Li2PtGa [F-43m] by SevenNet-0 (machine-learned potential) -> unit-cell volume 225.5 Å³, number of atoms in the cell 16, volume per atom 14.09 Å³
WZ aluminum arsenide by DFT-PBEsol -> unit-cell volume 91.58 Å³, number of formula units Z 2
Y3NiGa3Sn2 [P-62m] by DFT-r2SCAN -> unit-cell volume 194.2 Å³, number of atoms in the cell 9
NiFe6Ge6 [Immm] by DFT-r2SCAN -> unit-cell volume 349.9 Å³, number of formula units Z 2
inverse perovskite Ca3SnO by SevenNet-l3i5+D3(BJ) (machine-learned potential) -> unit-cell volume 109.8 Å³, number of atoms in the cell 5
RbK4AgAs2 [R-3m] by DFT-HSE06 -> unit-cell volume (hexagonal axes, Z = 3) 804.7 Å³
ordered Hf0.25Zr0.75O2 [C2/m] by SevenNet-0 (machine-learned potential) -> unit-cell volume (24 atoms) 270.1 Å³
CeRuSbO [P4/nmm] by DFT-PBEsol -> unit-cell volume 144.8 Å³, number of atoms in the cell 8, volume per atom 18.10 Å³